Calculations on Cu2RuO5 in P21 with r2SCAN yield a total spin moment of 0.36 μB per formula unit.